Calculated properties

rhombohedral manganous sulfite (MnSO$_{3}$) in R$\bar{3}$ | r²SCAN+U | Cv (T = 50 K): 16.0 J/(mol K) | Cv (T = 100 K): 43.0 J/(mol K) | Cv (T = 200 K): 73.0 J/(mol K) | Cv (T = 298 K): 90.0 J/(mol K) | Cv (T = 600 K): 112.0 J/(mol K) | Cv (T = 1000 K): 119.5 J/(mol K)
rhombohedral barium orthotellurate (Ba$_{3}$TeO$_{6}$) in R$\bar{3}$ | DFT (r2SCAN) | Cv (T = 50 K): 55 J/(mol K) | Cv (T = 100 K): 110 J/(mol K) | Cv (T = 200 K): 174 J/(mol K) | Cv (T = 298 K): 206 J/(mol K) | Cv (T = 600 K): 237 J/(mol K) | Cv (T = 1000 K): 245 J/(mol K)